Simulation summary

HfNb5C4 in #12 by SevenNet-0 (machine-learned potential) -> cell volume V (Z = 2) 269.3 Å³